r2SCAN meta-GGA gives La<sub>2</sub>PtO<sub>4</sub> (lanthanum platinum oxide) (space group I4/mmm) a colour parameter L* of 49, a CIELAB red-green coordinate a* of -1, a b* value of -2 and a CIELAB chroma C* of 3.
r²SCAN+rVV10 predicts that Ca2Sc2Bi2P (space group I4/mmm) has a colour parameter L* of 68, a CIELAB red-green coordinate a* of 2, a b* value of -7 and a CIELAB chroma C* of 8.
r2SCAN meta-GGA gives BaCrCoP<sub>2</sub> (barium chromium cobalt phosphide) (space group I-4m2) a colour parameter L* of 69, a CIELAB red-green coordinate a* of -1, a b* value of 5 and a CIELAB chroma C* of 5.
r2SCAN meta-GGA predicts that Li<sub>2</sub>BaMg<sub>2</sub>Si<sub>2</sub> (lithium barium magnesium silicide) (space group R-3m) has a colour parameter L* of 71, a CIELAB red-green coordinate a* of 2, a b* value of 1 and a CIELAB chroma C* of 2.
r2SCAN meta-GGA gives the Ag-Au-In compound Ag<sub>8</sub>AuIn<sub>2</sub> (space group C2/m) a colour parameter L* of 91, a CIELAB red-green coordinate a* of -2, a b* value of 6 and a CIELAB chroma C* of 6.
r2SCAN meta-GGA gives the Sc-Ni-Al compound ScNiAl<sub>4</sub> (space group Cmcm) a colour parameter L* of 81, a CIELAB red-green coordinate a* of -1, a b* value of 0.00 and a CIELAB chroma C* of 1.
r2SCAN meta-GGA predicts that Ca<sub>2</sub>Pt<sub>4</sub>P<sub>3</sub> (calcium platinum phosphide) (space group I-4m2) has a colour parameter L* of 72, a CIELAB red-green coordinate a* of 2, a b* value of 7 and a CIELAB chroma C* of 8.
r2SCAN meta-GGA predicts that the Mg-Ga compound MgGa<sub>5</sub> (space group Cmmm) has a colour parameter L* of 96, a CIELAB red-green coordinate a* of 0.00, a b* value of 0.00 and a CIELAB chroma C* of 0.00.
r2SCAN meta-GGA gives the Sc-Ag-In-Ga compound Sc<sub>4</sub>Ag<sub>2</sub>InGa (space group R-3m) a colour parameter L* of 73, a CIELAB red-green coordinate a* of 2, a b* value of 3 and a CIELAB chroma C* of 4.
r2SCAN meta-GGA gives the Ag-Au-Zn compound Ag<sub>4</sub>Au<sub>5</sub>Zn (space group P4/mmm) a colour parameter L* of 92, a CIELAB red-green coordinate a* of 0.00, a b* value of 21 and a CIELAB chroma C* of 21.
r²SCAN+U predicts that quadruple perovskite PrCu3Mn4O12 (space group Im-3) has a colour parameter L* of 54, a CIELAB red-green coordinate a* of 1, a b* value of -9 and a CIELAB chroma C* of 10.
r2SCAN meta-GGA predicts that Hf8Rh3Ag (space group P4/mmm) has a colour parameter L* of 78, a CIELAB red-green coordinate a* of -4, a b* value of 2 and a CIELAB chroma C* of 4.